Ca8N2P2TeSe (space group Amm2) by DFT-PBEsol => volume of the conventional unit cell (28 atoms) 638.7 Å³
ZrGe2SiO8 (space group No. 47) by SevenNet-l3i5 (machine-learned potential) => conventional cell volume 124.0 Å³, number of atoms in the cell 12
LiTaO3 (space group R-3c) by SevenNet-l3i5 (machine-learned potential) => unit cell volume (hexagonal axes, 30 atoms) 329.7 Å³, volume per atom 10.99 Å³
Ti7VC4 (space group No. 160) by DFT-r2SCAN => unit cell volume (hexagonal axes) 469.5 Å³, number of formula units Z 3
ZrNb2N3 (space group P4/mmm) by DFT-PBEsol => unit-cell volume 131.0 Å³, number of atoms in the cell 12
LuPo (space group No. 225) by r²SCAN+rVV10 => volume of the conventional unit cell 235.0 Å³, number of formula units Z 4
LiBi4Sb3O14 (space group No. 15) by r²SCAN+D3(BJ) => unit cell volume (88 atoms) 1171 Å³
Ca2LaP2 (space group P-3m1) by optB86b-vdW => volume of the conventional unit cell 155.8 Å³, number of atoms in the cell 5